First-principles data

formula, space group, functional, remark, result
otavite (CdCO3), R-3c, GGA-PBEsol, -, unit cell volume (hexagonal axes) 344.7 Å³; number of formula units Z 6
InZrSbO6, P21, r2SCAN+rVV10, -, unit cell volume 439.9 Å³; number of formula units Z 4
SnPb2Si13, P-42m, GFN1-xTB (tight binding), -, unit cell volume 393.7 Å³; number of atoms in the cell 16; volume per atom 24.61 Å³
TiCuAl2, P4/mmm, r²SCAN, -, unit cell volume 57.82 Å³; number of atoms in the cell 4
PbHg3TeSe3, Cm, PET-OMat-S+D3(BJ) (machine-learned potential), -, unit cell volume 485.8 Å³; number of atoms in the cell 16
V2TaWGe8, P-1, PET-MAD-S 1.6 (machine-learned potential), -, unit cell volume (12 atoms) 179.6 Å³
Cu2HfSSe2, C2/m, r²SCAN, -, unit cell volume (Z = 4) 483.6 Å³
BaVBi2, I4/mmm, SevenNet-l3i5 (machine-learned potential), -, unit cell volume 531.5 Å³; number of atoms in the cell 16
HfSiO4, F-43m, PBEsol+U, -, unit cell volume 547.7 Å³; number of formula units Z 4
AlB2-type NbB2, P6/mmm, SevenNet-l3i5 (machine-learned potential), -, unit cell volume 28.15 Å³; number of atoms in the cell 3; volume per atom 9.384 Å³
Ga12Al3BiP16, I-43m, r2SCANh, -, unit cell volume 1339 Å³; number of atoms in the cell 64
CaHfIr2Al, I-4m2, r²SCAN, -, unit cell volume (10 atoms) 199.7 Å³
Ta5Cr, P-3m1, HSE, -, unit cell volume (6 atoms) 102.3 Å³
In3Sn, Fm-3m, PET-MAD-S 1.6 (machine-learned potential), -, unit cell volume (Z = 4) 423.7 Å³; volume per atom 26.48 Å³
CaPbTe2, P4/mmm, optB86b-vdW, -, unit cell volume (Z = 1) 133.0 Å³
ZnCrO2, Cmmm, PET-OMat-S (machine-learned potential), doubtful: it relaxed to a cell whose proportions differ from the given one's by over 8%, unit cell volume (Z = 2) 88.29 Å³; volume per atom 11.04 Å³
Fe2ZrS7, Pmn21, r2SCAN+rVV10, -, unit cell volume 1321 Å³; number of atoms in the cell 80
Tl3AsSe3, R3m, LAK, -, unit cell volume (hexagonal axes) 697.0 Å³; number of atoms in the cell 21
TiPdGe, P-62m, AM05, -, unit cell volume 137.1 Å³; number of atoms in the cell 9; volume per atom 15.23 Å³
Ca2LaTaO6, R-3, SevenNet-0 (machine-learned potential), -, "unit cell volume (hexagonal axes, 30 atoms) 442.0 Å³; volume per atom 14.73 Å³"
La2BiTe, R-3m, r2SCAN+D4, -, "unit cell volume (hexagonal axes, 12 atoms) 423.4 Å³"
Ho2Al3Si2, C2/m, r²SCAN, -, unit cell volume 261.4 Å³; number of atoms in the cell 14; volume per atom 18.67 Å³
ferroelectric LiNbO3, R3c, GGA-PBEsol, -, "unit cell volume (hexagonal axes, Z = 6) 318.0 Å³"
K3Mn2SbO6, C2/m, r2SCAN+U, -, unit cell volume (Z = 2) 331.2 Å³
Hf4C3N, Pm-3m, r²SCAN, -, unit cell volume (8 atoms) 97.52 Å³
SrAu2Sn2, I4/mmm, r²SCAN, -, unit cell volume (Z = 2) 253.3 Å³; volume per atom 25.33 Å³
DyLuS2, P4/mmm, r²SCAN, -, unit cell volume 80.60 Å³; number of atoms in the cell 4
TaTiN2, Amm2, GGA-PBEsol, -, unit cell volume 243.0 Å³; number of atoms in the cell 24
InAl5P3Sb3, P3m1, GGA-PBEsol, -, unit cell volume (Z = 1) 303.7 Å³
Sr2TaNO3, Cmcm, SevenNet-0 (machine-learned potential), -, unit cell volume 424.4 Å³; number of formula units Z 4
LuWO4Cl, P-1, r²SCAN, -, unit cell volume 235.6 Å³; number of formula units Z 2
Si3Bi4, P-43m, WC, -, unit cell volume 213.0 Å³; number of formula units Z 1